DFT results

r2SCAN+rVV10 run on Sr6Bi2ON (Fm-3m) finished: mean Bader basin volume (Sr) = 20.6 Å³, mean Bader basin volume (Bi) = 57.2 Å³, mean Bader basin volume (O) = 17.6 Å³, mean Bader basin volume (N) = 20.1 Å³
r2SCAN run on rock-salt CaTe (Fm-3m, #225) finished: density = 4.29 g/cm³, cohesive energy = 4.10 eV/atom [experiment: density 4.33 g/cm³ (B1), cohesive energy 662 kJ/mol (heats of formation)]
PBEsol run on Tl₂SnCl₆ (Fm-3m, #225), under biaxial strain of +0.75% in the (001) plane finished: energy relative to the unstrained cell = 0.157 meV/atom, mean in-plane stress, positive in tension = 0.183 GPa
r2SCAN run on CsMgVO₄ (P2₁/m, #11) finished: hole mass (along b) = 1.3 m_e, hole mass (normal to the ab plane) = 16 m_e
r2SCAN run on Ca₆Pd₂Ga (Immm, #71) finished: mean Bader charge (Ca) = 1.18 e, mean Bader charge (Pd) = -2.23 e, mean Bader charge (Ga) = -2.32 e
r2SCAN+rVV10 run on C5H6CdCl3N3O2 (C2/c) finished: electrons per atom (filled shells, N 2p) = 3.1, band centre from the valence band top (filled shells, N 2p) = -6.40 eV, electrons per atom (filled shells, H 1s) = 0.6, band centre from the valence band top (filled shells, H 1s) = -6.74 eV, electrons per atom (filled shells, Cl 3p) = 5.7, band centre from the valence band top (filled shells, Cl 3p) = -1.45 eV
GW (G0W0@r2SCAN) run on WMo₂Se₂S₄ (P3m1, #156) finished: calculated band gap = 1.22 eV
BLYP run on MnVCo₆Si₄ (C2/m, #12), with the lattice vectors of MnVCo₆Ga₄ finished: net moment = 0.82 μB per atom
r2SCAN+rVV10 run on PbHI₃ (P-1, #2) finished: layer electron affinity = 3.76 eV, layer thickness between outermost nuclei = 7.09 Å, layer spacing in the crystal = 8.38 Å, shortest contact between layers = 3.79 Å
r2SCAN run on (0 1 0) monoclinic RuP₄ surface, top layer P, then P and Ru, from the bulk band edges finished: surface electron affinity = 4.48 eV
r2SCAN+rVV10 run on In₂SiSe₃ (P-1, #2) finished: elastic constant (C45) = -0.2 GPa, elastic constant (C46) = 1.7 GPa, elastic constant (C56) = 0.6 GPa
r2SCAN+rVV10 run on CdZnSe2 (Pmn21) finished: calculated non-polar reference's band gap = 0.55 eV
r2SCAN+rVV10 run on CdHCl₃ (P2₁/m, #11) finished: volume = 21.9 Å³ per atom
r2SCAN run on Pd₅Zn₂Si (Pbam, #55) finished: elastic constant (C44) = 69.5 GPa, elastic constant (C55) = 82.3 GPa, elastic constant (C66) = 39.4 GPa
r2SCAN+U run on Ca2FeOsO6 (P21/c) finished: net moment = 0.00 μB per atom
r2SCAN+U+rVV10 run on Li₂SrMnCl₈ (P-1, #2) (remark: Some of its fitted couplings may be false, so none of these values can be relied on) finished: mean spins with what they induce (Mn) = 3 μB